Calculated properties

According to r2SCAN, HfCoZn2 (No. 59) has a principal component of the electric field gradient at the hafnium site of -16.9 ×10²¹ V/m², an EFG asymmetry parameter η at the Hf site of 1, an absolute value of eQV_zz/h at the hafnium nucleus of 1378 MHz, a Hf NQR frequency ν_NQR (highest line) of 264 MHz, a principal component of the electric field gradient at the cobalt site of -2.77 ×10²¹ V/m² and an EFG asymmetry parameter η at the Co site of 0.16.